Computed values

DFT-r2SCAN predicts that Nd3GdAl4O12 (space group Pm) (remark: 4f moments left out; the magnetic order is undecided) has a net moment of 7.0 μB/formula unit.